Calculated properties

Formula, Symmetry, System, Theory, Remark, Result
S₂Se₂SiSr₂, "P2₁/m, no. 11", n-type carriers, r2SCAN+SOC, -, peak thermoelectric power factor per relaxation time at 300 K 5.4 ×10¹⁰ W/(m K² s); peak thermoelectric power factor per relaxation time at 600 K 18 ×10¹⁰ W/(m K² s); peak thermoelectric power factor per relaxation time at 900 K 35 ×10¹⁰ W/(m K² s)
MgBeSn2As4, I-4, holes, r2SCAN+SOC, "The undoped crystal's own electrons and holes change the coefficient by 10 μV/K or more up to 10¹⁸ per cm³ at 900 K, and the second set's often at heavier doping and lower temperature too. Those values hang on the gap, and on giving electrons and holes the same relaxation time. r2SCAN usually makes a gap too narrow. HSE06 gives these bands a gap of 1.20 eV", peak thermoelectric power factor per relaxation time at 300 K 8.4 ×10¹⁰ W/(m K² s); peak thermoelectric power factor per relaxation time at 600 K 31 ×10¹⁰ W/(m K² s); peak thermoelectric power factor per relaxation time at 900 K 59 ×10¹⁰ W/(m K² s)
brushite (CaHPO₄·2H₂O), -, n-type carriers, r2SCAN+SOC, -, peak thermoelectric power factor per relaxation time at 300 K 3.0 ×10¹⁰ W/(m K² s); peak thermoelectric power factor per relaxation time at 600 K 8.3 ×10¹⁰ W/(m K² s); peak thermoelectric power factor per relaxation time at 900 K 15 ×10¹⁰ W/(m K² s)
NaCl-type caesium fluoride, -, n-type carriers, HSE06+SOC, -, peak thermoelectric power factor per relaxation time at 300 K 8.7 ×10¹⁰ W/(m K² s); peak thermoelectric power factor per relaxation time at 600 K 30 ×10¹⁰ W/(m K² s); peak thermoelectric power factor per relaxation time at 900 K 58 ×10¹⁰ W/(m K² s)
Bi₂BrO₄Pr, "P4/mmm, no. 123", n-type carriers, r2SCAN+SOC, -, peak thermoelectric power factor per relaxation time at 300 K 2.5 ×10¹⁰ W/(m K² s); peak thermoelectric power factor per relaxation time at 600 K 6.9 ×10¹⁰ W/(m K² s); peak thermoelectric power factor per relaxation time at 900 K 12 ×10¹⁰ W/(m K² s)
F₁₀SrZr₂, "C2/c, no. 15", n-type carriers, r2SCAN+SOC, -, peak thermoelectric power factor per relaxation time at 300 K 6.6 ×10¹⁰ W/(m K² s); peak thermoelectric power factor per relaxation time at 600 K 12 ×10¹⁰ W/(m K² s); peak thermoelectric power factor per relaxation time at 900 K 13 ×10¹⁰ W/(m K² s)
N₂SrZr, "R3̄m, no. 166", holes in the valence band, HSE06+SOC, -, peak thermoelectric power factor per relaxation time at 300 K 6.4 ×10¹⁰ W/(m K² s); peak thermoelectric power factor per relaxation time at 600 K 30 ×10¹⁰ W/(m K² s); peak thermoelectric power factor per relaxation time at 900 K 65 ×10¹⁰ W/(m K² s)
F₂O₆P₂Zr, "P3̄m1, no. 164", n-type carriers, HSE06+SOC, -, peak thermoelectric power factor per relaxation time at 300 K 8.3 ×10¹⁰ W/(m K² s); peak thermoelectric power factor per relaxation time at 600 K 17 ×10¹⁰ W/(m K² s); peak thermoelectric power factor per relaxation time at 900 K 28 ×10¹⁰ W/(m K² s)
half-Heusler BiLaPd, -, holes in the valence band, HSE06+SOC, -, peak thermoelectric power factor per relaxation time at 300 K 3.6 ×10¹⁰ W/(m K² s); peak thermoelectric power factor per relaxation time at 600 K 9.4 ×10¹⁰ W/(m K² s); peak thermoelectric power factor per relaxation time at 900 K 16 ×10¹⁰ W/(m K² s)
Sr4Zr3O10, I4/mmm, electrons, r2SCAN+SOC, -, maximum power factor divided by relaxation time at 900 K with a Seebeck coefficient magnitude of at least 100 μV/K 27 ×10¹⁰ W/(m K² s)
Ag2HgGeTe3Se, Cm, holes, HSE06+SOC, -, peak thermoelectric power factor per relaxation time at 300 K 7.0 ×10¹⁰ W/(m K² s); peak thermoelectric power factor per relaxation time at 600 K 23 ×10¹⁰ W/(m K² s); peak thermoelectric power factor per relaxation time at 900 K 40 ×10¹⁰ W/(m K² s)
Ag2SiO3, P212121, holes, r2SCAN+SOC, "The undoped crystal's own electrons and holes change the coefficient by 10 μV/K or more up to 10¹⁹ per cm³ at 900 K, and the second set's often at heavier doping and lower temperature too. Those values, of which some even have their sign reversed, hang on the gap, and on giving electrons and holes the same relaxation time. r2SCAN usually makes a gap too narrow. HSE06 gives these bands a gap of 2.00 eV", peak thermoelectric power factor per relaxation time at 300 K 6.7 ×10¹⁰ W/(m K² s); peak thermoelectric power factor per relaxation time at 600 K 11 ×10¹⁰ W/(m K² s); peak thermoelectric power factor per relaxation time at 900 K 14 ×10¹⁰ W/(m K² s)
BBa₂N₃Sr, "P4/mmm, no. 123", n-type carriers, r2SCAN+SOC, "The undoped crystal's own electrons and holes change the coefficient by 10 μV/K or more up to 10¹⁸ per cm³ at 900 K, and the second set's often at heavier doping and lower temperature too. Those values hang on the gap, and on giving electrons and holes the same relaxation time. r2SCAN usually makes a gap too narrow", maximum power factor divided by relaxation time at 300 K with a Seebeck coefficient magnitude of at least 100 μV/K 3.5 ×10¹⁰ W/(m K² s); maximum power factor divided by relaxation time at 600 K with a Seebeck coefficient magnitude of at least 100 μV/K 10 ×10¹⁰ W/(m K² s)
kesterite copper zinc tin selenide, "I4̄, no. 82", n-type carriers, HSE06+SOC, -, peak thermoelectric power factor per relaxation time at 300 K 3.5 ×10¹⁰ W/(m K² s); peak thermoelectric power factor per relaxation time at 600 K 12 ×10¹⁰ W/(m K² s); peak thermoelectric power factor per relaxation time at 900 K 22 ×10¹⁰ W/(m K² s)
NiAs-type magnesium selenide, "P6₃/mmc, no. 194", holes in the valence band, HSE06+SOC, -, peak thermoelectric power factor per relaxation time at 300 K 8.7 ×10¹⁰ W/(m K² s); peak thermoelectric power factor per relaxation time at 600 K 25 ×10¹⁰ W/(m K² s); peak thermoelectric power factor per relaxation time at 900 K 47 ×10¹⁰ W/(m K² s)
Li4As2O7, P-1, holes, r2SCAN+SOC, "The holes are so heavy that they may hop rather than move in bands, which the calculation assumes", peak thermoelectric power factor per relaxation time at 300 K 6.7 ×10¹⁰ W/(m K² s); peak thermoelectric power factor per relaxation time at 600 K 7.4 ×10¹⁰ W/(m K² s); peak thermoelectric power factor per relaxation time at 900 K 6.9 ×10¹⁰ W/(m K² s)
O₃Tl₄, "P2₁/m, no. 11", holes in the valence band, HSE06+SOC, -, peak thermoelectric power factor per relaxation time at 300 K 12 ×10¹⁰ W/(m K² s); peak thermoelectric power factor per relaxation time at 600 K 30 ×10¹⁰ W/(m K² s); peak thermoelectric power factor per relaxation time at 900 K 41 ×10¹⁰ W/(m K² s)
monobasic potassium phosphate, "P1̄, no. 2", n-type carriers, r2SCAN+SOC, -, peak thermoelectric power factor per relaxation time at 300 K 3.0 ×10¹⁰ W/(m K² s); peak thermoelectric power factor per relaxation time at 600 K 8.5 ×10¹⁰ W/(m K² s); peak thermoelectric power factor per relaxation time at 900 K 15 ×10¹⁰ W/(m K² s)
Ca₆O₈Zr, "Fm3̄m, no. 225", n-type carriers, HSE06+SOC, -, peak thermoelectric power factor per relaxation time at 300 K 12 ×10¹⁰ W/(m K² s); peak thermoelectric power factor per relaxation time at 600 K 32 ×10¹⁰ W/(m K² s); peak thermoelectric power factor per relaxation time at 900 K 57 ×10¹⁰ W/(m K² s)
beta-NaFeO2-type zinc germanium dinitride, -, holes in the valence band, r2SCAN+SOC, -, maximum power factor divided by relaxation time at 300 K with a Seebeck coefficient magnitude of at least 100 μV/K 12 ×10¹⁰ W/(m K² s)
AgAsS₃Zn, "Cc, no. 9", n-type carriers, HSE06+SOC, -, maximum power factor divided by relaxation time at 300 K with a Seebeck coefficient magnitude of at least 100 μV/K 19 ×10¹⁰ W/(m K² s)
barium hexafluoroarsenate, "P1, no. 1", n-type carriers, HSE06+SOC, -, peak thermoelectric power factor per relaxation time at 300 K 3.8 ×10¹⁰ W/(m K² s); peak thermoelectric power factor per relaxation time at 600 K 9.7 ×10¹⁰ W/(m K² s); peak thermoelectric power factor per relaxation time at 900 K 15 ×10¹⁰ W/(m K² s)
AgNbO₆Te, "P3̄1c, no. 163", holes in the valence band, HSE06+SOC, -, peak thermoelectric power factor per relaxation time at 300 K 15 ×10¹⁰ W/(m K² s); peak thermoelectric power factor per relaxation time at 600 K 26 ×10¹⁰ W/(m K² s); peak thermoelectric power factor per relaxation time at 900 K 28 ×10¹⁰ W/(m K² s)
Bi6O8S, R-3, holes, r2SCAN+SOC, -, peak thermoelectric power factor per relaxation time at 300 K 19 ×10¹⁰ W/(m K² s); peak thermoelectric power factor per relaxation time at 600 K 28 ×10¹⁰ W/(m K² s); peak thermoelectric power factor per relaxation time at 900 K 29 ×10¹⁰ W/(m K² s)